Computed values

Within r2SCAN+rVV10, Ge₃SSe₂ in P2₁/m is found to have a volume of the conventional unit cell of 306.5 Å³ and a number of atoms in the cell of 12.
HfO₆PbSrTi in Pmmm was studied in SevenNet-l3i5 (machine-learned potential), where its unit-cell volume (10 atoms) equals 133.4 Å³ and its volume per atom equals 13.34 Å³.
SSeSn₂ in P4/mmm was studied in DFT (PBE), where its unit cell volume equals 105.7 Å³, its number of formula units Z equals 1 and its volume per atom equals 26.41 Å³.
Ca₂GeO₆Ti in I4/m was studied in hybrid DFT (HSE06), where its conventional cell volume (Z = 2) equals 214.8 Å³.